Crystal; Symmetry; Functional; States at the Fermi level per eV per atom of its element (La 5d); States at the Fermi level per eV per atom of its element (La 4f); States at the Fermi level per eV per atom of its element (Zn 3d); States at the Fermi level per eV per atom of its element (Ga 4s); States at the Fermi level per eV per atom of its element (Ga 4p); States at the Fermi level per eV per atom of its element (Ge 4s)
tetragonal La2Zn3GaGe4; P-4m2; r2SCAN; 0.43; 0.16; 0.010; 0.083; 0.22; 0.045